DFT results

We ran r²SCAN+rVV10 with HSE06 band edges on P63/mmc Co(0001) on F-43m AlSb(110) (remark: this method failed a lab check: a barrier's change between two metals on one substrate) and found that its Schottky barrier Φ<sub>n</sub> is 0.926 eV and its Schottky barrier Φ<sub>p</sub> is 0.628 eV.